First-principles data

formula & symmetry & case & theory & remark & result \\
\hline
ZrNb3O6 & R-3, no. 148 & T = 600 K & DFT (r2SCAN) & - & κph 5.6 W/mK; isotopically pure κph 5.6 W/mK; lattice thermal conductivity κL for 100 nm grains 3.5 W/mK; lattice thermal diffusivity (D_lat) 2.0 mm²/s; isochoric heat capacity per unit volume 2.74 MJ/(m³ K); heat-capacity-weighted anharmonic linewidth (% of frequency) 2.3 \\
Ca4PtO6 & R-3c, no. 167 & T = 600 K & DFT (r2SCAN) & - & κph 2.2 W/mK; isotopically pure κph 2.2 W/mK; lattice thermal conductivity κL for 100 nm grains 2.0 W/mK; lattice thermal diffusivity (D_lat) 0.71 mm²/s; isochoric heat capacity per unit volume 3.06 MJ/(m³ K); heat-capacity-weighted anharmonic linewidth (% of frequency) 5.3 \\
ZnSnAsP & I212121 & at 600 K & DFT (r2SCAN) & - & κph 11 W/mK; isotopically pure κph 11 W/mK; lattice thermal conductivity κL for 100 nm grains 4.0 W/mK; lattice thermal diffusivity (D_lat) 6.2 mm²/s; isochoric heat capacity per unit volume 1.70 MJ/(m³ K); heat-capacity-weighted anharmonic linewidth (% of frequency) 2.1 \\
MgCr2Te4 & Fd-3m, no. 227 & T = 300 K & r2SCAN+rVV10 & - & κph 8.0 W/mK; isotopically pure κph 8.3 W/mK; lattice thermal conductivity κL for 100 nm grains 3.6 W/mK; lattice thermal diffusivity (D_lat) 5.7 mm²/s; isochoric heat capacity per unit volume 1.42 MJ/(m³ K); heat-capacity-weighted anharmonic linewidth (% of frequency) 0.53 \\
BiCdSe2Br & Pnma, no. 62 & T = 300 K & r2SCAN+rVV10 & - & lattice contribution to the thermal conductivity parallel to a 0.62 W/mK; lattice contribution to the b-axis thermal conductivity 1.1 W/mK; LTC along the c-axis 0.63 W/mK \\
mullite-type LaMn2O5 & - & T = 600 K & r2SCAN+U & - & κph 5.3 W/mK; isotopically pure κph 5.3 W/mK; lattice thermal conductivity κL for 100 nm grains 3.7 W/mK; lattice thermal diffusivity (D_lat) 1.7 mm²/s; isochoric heat capacity per unit volume 3.19 MJ/(m³ K); heat-capacity-weighted anharmonic linewidth (% of frequency) 2.3 \\
D022 TaAl3 & I4/mmm, no. 139 & T = 600 K & DFT (r2SCAN) & metallic, and in good metals electrons carry most of the heat; by r2SCAN, their part is 30 W/(m K) at 300 K; the lattice part leaves out scattering by electrons, so may be too high & lattice contribution to the thermal conductivity parallel to a 13 W/mK; lattice contribution to the b-axis thermal conductivity 13 W/mK; LTC along the c-axis 7.7 W/mK \\
MgMo2O5 & Cmcm & at 600 K & r2SCAN+U & - & lattice contribution to the thermal conductivity parallel to a 3.9 W/mK; lattice contribution to the b-axis thermal conductivity 3.0 W/mK; LTC along the c-axis 3.4 W/mK \\
sarcopside Fe3(PO4)2 & P21/c, no. 14 & T = 300 K & r2SCAN+U & - & κph 4.6 W/mK; isotopically pure κph 4.6 W/mK; lattice thermal conductivity κL for 100 nm grains 3.4 W/mK; lattice thermal diffusivity (D_lat) 1.9 mm²/s; isochoric heat capacity per unit volume 2.43 MJ/(m³ K); heat-capacity-weighted anharmonic linewidth (% of frequency) 2.3 \\
Sr2TiIrO6 & C2/m, no. 12 & T = 300 K & DFT (r2SCAN) & metallic, and in good metals electrons carry most of the heat; the lattice part leaves out scattering by electrons, so may be too high & lattice contribution to the thermal conductivity parallel to a 4.3 W/mK; lattice contribution to the b-axis thermal conductivity 4.6 W/mK; LTC along the c-axis 4.6 W/mK \\
SrMgP2O7 & P21/c & at 600 K & DFT (r2SCAN) & - & κph 1.4 W/mK; isotopically pure κph 1.4 W/mK; lattice thermal conductivity κL for 100 nm grains 1.4 W/mK; lattice thermal diffusivity (D_lat) 0.52 mm²/s; isochoric heat capacity per unit volume 2.80 MJ/(m³ K); heat-capacity-weighted anharmonic linewidth (% of frequency) 4.4 \\
NiIn2GeO6 & R3, no. 146 & T = 600 K & r2SCAN+U & - & lattice contribution to the thermal conductivity parallel to a 5.1 W/mK; lattice contribution to the b-axis thermal conductivity 5.1 W/mK; LTC along the c-axis 4.8 W/mK \\
BeAs2 & C2/c, no. 15 & T = 600 K & DFT (r2SCAN) & - & lattice contribution to the thermal conductivity parallel to a 20 W/mK; lattice contribution to the b-axis thermal conductivity 20 W/mK; LTC along the c-axis 18 W/mK \\
ZnSnSbP & I212121, no. 24 & T = 600 K & r2SCAN+rVV10 & - & lattice contribution to the thermal conductivity parallel to a 5.7 W/mK; lattice contribution to the b-axis thermal conductivity 6.4 W/mK; LTC along the c-axis 4.8 W/mK \\
CsMn4Cl9 & I41/a, no. 88 & T = 300 K & r2SCAN+U+rVV10 & - & lattice contribution to the thermal conductivity parallel to a 0.74 W/mK; lattice contribution to the b-axis thermal conductivity 0.74 W/mK; LTC along the c-axis 0.75 W/mK \\
SrCa2BiN & P4/mmm, no. 123 & T = 600 K & r2SCAN+rVV10 & - & κph 2.1 W/mK; isotopically pure κph 2.1 W/mK; lattice thermal conductivity κL for 100 nm grains 1.8 W/mK; lattice thermal diffusivity (D_lat) 1.3 mm²/s; isochoric heat capacity per unit volume 1.64 MJ/(m³ K); heat-capacity-weighted anharmonic linewidth (% of frequency) 5.2 \\
AlSe & P63mc, no. 186 & T = 300 K & r2SCAN+rVV10 & - & lattice contribution to the thermal conductivity parallel to a 35 W/mK; lattice contribution to the b-axis thermal conductivity 35 W/mK; LTC along the c-axis 1.5 W/mK \\
Sr2PN3 & Cmce, no. 64 & T = 300 K & DFT (r2SCAN) & - & κph 6.7 W/mK; isotopically pure κph 6.7 W/mK; lattice thermal conductivity κL for 100 nm grains 3.9 W/mK; lattice thermal diffusivity (D_lat) 3.2 mm²/s; isochoric heat capacity per unit volume 2.09 MJ/(m³ K); heat-capacity-weighted anharmonic linewidth (% of frequency) 1.4 \\
In2S3 & I41/amd, no. 141 & T = 600 K & DFT (r2SCAN) & - & lattice contribution to the thermal conductivity parallel to a 1.2 W/mK; lattice contribution to the b-axis thermal conductivity 1.2 W/mK; LTC along the c-axis 1.3 W/mK \\
ScSi4B18C & C2/m, no. 12 & T = 600 K & DFT (r2SCAN) & - & lattice contribution to the thermal conductivity parallel to a 8.2 W/mK; lattice contribution to the b-axis thermal conductivity 4.7 W/mK; LTC along the c-axis 7.6 W/mK \\
scheelite-type NdAsO4 & - & T = 600 K & DFT (r2SCAN) & - & κph 4.3 W/mK; isotopically pure κph 4.3 W/mK; lattice thermal conductivity κL for 100 nm grains 3.4 W/mK; lattice thermal diffusivity (D_lat) 1.5 mm²/s; isochoric heat capacity per unit volume 2.97 MJ/(m³ K); heat-capacity-weighted anharmonic linewidth (% of frequency) 2.5 \\
MnHfSe4 & P2/m & at 600 K & r2SCAN+rVV10 & - & κph 2.4 W/mK; isotopically pure κph 2.4 W/mK; lattice thermal conductivity κL for 100 nm grains 1.8 W/mK; lattice thermal diffusivity (D_lat) 1.4 mm²/s; isochoric heat capacity per unit volume 1.76 MJ/(m³ K); heat-capacity-weighted anharmonic linewidth (% of frequency) 4.1 \\
SrGe3S4 & Pm, no. 6 & T = 300 K & DFT (r2SCAN) & - & κph 1.9 W/mK; isotopically pure κph 1.9 W/mK; lattice thermal conductivity κL for 100 nm grains 1.6 W/mK; lattice thermal diffusivity (D_lat) 1.1 mm²/s; isochoric heat capacity per unit volume 1.73 MJ/(m³ K); heat-capacity-weighted anharmonic linewidth (% of frequency) 3.0 \\
Mg30NiFeO32 & P4/mmm & at 600 K & r2SCAN+U & - & lattice contribution to the thermal conductivity parallel to a 14 W/mK; lattice contribution to the b-axis thermal conductivity 14 W/mK; LTC along the c-axis 16 W/mK \\
CrWO4 & Cmmm & at 600 K & r2SCAN+U & - & κph 17 W/mK; isotopically pure κph 17 W/mK; lattice thermal conductivity κL for 100 nm grains 11 W/mK; lattice thermal diffusivity (D_lat) 4.8 mm²/s; isochoric heat capacity per unit volume 3.53 MJ/(m³ K); heat-capacity-weighted anharmonic linewidth (% of frequency) 2.2 \\
NaSr4Sb3O12 & P21/c, no. 14 & T = 300 K & DFT (r2SCAN) & - & κph 2.3 W/mK; isotopically pure κph 2.3 W/mK; lattice thermal conductivity κL for 100 nm grains 1.8 W/mK; lattice thermal diffusivity (D_lat) 0.91 mm²/s; isochoric heat capacity per unit volume 2.49 MJ/(m³ K); heat-capacity-weighted anharmonic linewidth (% of frequency) 3.2 \\
CdGaSbS & R3m, no. 160 & T = 600 K & r2SCAN+rVV10 & - & κph 5.1 W/mK; isotopically pure κph 5.1 W/mK; lattice thermal conductivity κL for 100 nm grains 2.9 W/mK; lattice thermal diffusivity (D_lat) 3.3 mm²/s; isochoric heat capacity per unit volume 1.52 MJ/(m³ K); heat-capacity-weighted anharmonic linewidth (% of frequency) 2.5 \\
LiBeSb & P63mc, no. 186 & T = 300 K & DFT (r2SCAN) & - & lattice contribution to the thermal conductivity parallel to a 8.8 W/mK; lattice contribution to the b-axis thermal conductivity 8.8 W/mK; LTC along the c-axis 10 W/mK \\
epsilon-Mn4N & - & T = 600 K & DFT (r2SCAN) & metallic, and in good metals electrons carry most of the heat; the lattice part leaves out scattering by electrons, so may be too high & κph 8.8 W/mK; isotopically pure κph 8.8 W/mK; lattice thermal conductivity κL for 100 nm grains 7.1 W/mK; lattice thermal diffusivity (D_lat) 2.8 mm²/s; isochoric heat capacity per unit volume 3.16 MJ/(m³ K); heat-capacity-weighted anharmonic linewidth (% of frequency) 1.3 \\
orthorhombic La(CO3)(OH) & P212121, no. 19 & T = 300 K & DFT (r2SCAN) & - & κph 1.8 W/mK; isotopically pure κph 1.8 W/mK; isochoric heat capacity per unit volume 2.26 MJ/(m³ K) \\
Mg2TiO4 & P4122 & at 600 K & DFT (r2SCAN) & - & lattice contribution to the thermal conductivity parallel to a 6.1 W/mK; lattice contribution to the b-axis thermal conductivity 6.1 W/mK; LTC along the c-axis 6.2 W/mK \\
MgHfNi2Bi2 & I-42d, no. 122 & T = 300 K & DFT (r2SCAN) & - & κph 7.3 W/mK; isotopically pure κph 7.3 W/mK; lattice thermal conductivity κL for 100 nm grains 4.2 W/mK; lattice thermal diffusivity (D_lat) 3.7 mm²/s; isochoric heat capacity per unit volume 1.99 MJ/(m³ K); heat-capacity-weighted anharmonic linewidth (% of frequency) 0.78 \\